Crystal & Space group & Functional & Remark & Result \\
\hline
GeSbSe3 & R-3 & optPBE-vdW & - & volume of the conventional unit cell (hexagonal axes) 852.5 Å³; number of atoms in the cell 30 \\
Al2BAs3 & Imm2 & HSE & - & volume of the conventional unit cell 233.9 Å³; number of atoms in the cell 12; volume per atom 19.49 Å³ \\
NbCr2W2 & Cm & MACE-MPA-0 (machine-learned potential) & - & volume of the conventional unit cell (20 atoms) 296.4 Å³; volume per atom 14.82 Å³ \\
Sr3CaAg2Sb2 & P-4m2 & MACE-MPA-0 (machine-learned potential) & - & volume of the conventional unit cell (8 atoms) 245.9 Å³ \\
orthorhombic perovskite CaOsO3 & - & r²SCAN & - & volume of the conventional unit cell 229.6 Å³; number of formula units Z 4 \\
CaPbSn2O6 & P4/mmm & r²SCAN & - & volume of the conventional unit cell 133.0 Å³; number of atoms in the cell 10; volume per atom 13.30 Å³ \\
Y7Rh2Te2 & Imm2 & r²SCAN & - & volume of the conventional unit cell 595.3 Å³; number of atoms in the cell 22 \\
C6H9AlF3NO & P21/c & r²SCAN+D3(BJ) & doubtful: two programs disagree under rVV10 & volume of the conventional unit cell 808.8 Å³; number of atoms in the cell 84; volume per atom 9.629 Å³ \\
K2Ga2S2TeSe & Pm & PET-MAD-S 1.6 (machine-learned potential) & - & volume of the conventional unit cell 262.9 Å³; number of atoms in the cell 8 \\
Ti3Mo2Rh & P4/mmm & GGA-PBEsol & - & volume of the conventional unit cell (6 atoms) 89.81 Å³ \\
Sc5In2Bi2 & Cmce & r²SCAN & - & volume of the conventional unit cell 895.7 Å³; number of atoms in the cell 36 \\
KIF4 & P4/mbm & PBE0 & - & volume of the conventional unit cell 240.8 Å³; number of atoms in the cell 12 \\
FeGe & P4/mmm & r²SCAN & - & volume of the conventional unit cell 25.30 Å³; number of formula units Z 1 \\
Hf2TiSe6 & C2/m & r²SCAN+D3(BJ) & - & volume of the conventional unit cell (Z = 2) 433.3 Å³; volume per atom 24.07 Å³ \\
GeSi5N8 & R-3m & MACE-MPA-0+D3(BJ) (machine-learned potential) & - & volume of the conventional unit cell (hexagonal axes) 360.1 Å³; number of atoms in the cell 42; volume per atom 8.574 Å³ \\
Mg3ZnS4 & C2/m & GGA-PBEsol & - & volume of the conventional unit cell 271.8 Å³; number of atoms in the cell 16 \\
Ga5AlN6 & P3m1 & PET-OMAD-S (machine-learned potential) & - & volume of the conventional unit cell 134.8 Å³; number of atoms in the cell 12 \\
Na2Fe3Ni9As7 & P-6 & r²SCAN & - & volume of the conventional unit cell (21 atoms) 287.1 Å³ \\
Co3CrN4 & I-42m & r²SCAN & - & volume of the conventional unit cell 159.8 Å³; number of formula units Z 2 \\
ZrHfS3Se & P3m1 & rVV10 & - & volume of the conventional unit cell 141.8 Å³; number of formula units Z 1 \\
Ti4Mo & I4/m & PET-MAD-S 1.6 (machine-learned potential) & - & volume of the conventional unit cell 170.9 Å³; number of atoms in the cell 10 \\
Mg2Cd3O5 & Imm2 & LDA & - & volume of the conventional unit cell 280.2 Å³; number of formula units Z 2 \\
SrRhAs & P63/mmc & HSE12s & - & volume of the conventional unit cell 138.0 Å³; number of formula units Z 2 \\
AuPSn2O6 & Pmm2 & GGA-PBE & - & volume of the conventional unit cell 134.5 Å³; number of formula units Z 1 \\
Zr2PtCu & P4/mmm & GGA-PBEsol & - & volume of the conventional unit cell (Z = 1) 69.92 Å³ \\
Cu5GaAl2 & I4/mmm & GGA-PBEsol & - & volume of the conventional unit cell (16 atoms) 198.6 Å³ \\
In2Ga2AlP5 & Cm & PBE+D3 & - & volume of the conventional unit cell 452.9 Å³; number of formula units Z 2 \\
NbRu & Pmmn & GGA-PBEsol & - & volume of the conventional unit cell 62.30 Å³; number of atoms in the cell 4 \\
Mn2Fe2PtNi5 & P4mm & GGA-PBE & - & volume of the conventional unit cell (10 atoms) 122.0 Å³ \\
LiCu6O8 & P-1 & r²SCAN & - & volume of the conventional unit cell (Z = 1) 156.9 Å³ \\
HfW2C2 & Immm & SevenNet-l3i5 (machine-learned potential) & - & volume of the conventional unit cell (10 atoms) 128.5 Å³ \\
C5Ge2Si3 & R3m & GGA-PBEsol & - & volume of the conventional unit cell (hexagonal axes, 30 atoms) 328.2 Å³; volume per atom 10.94 Å³ \\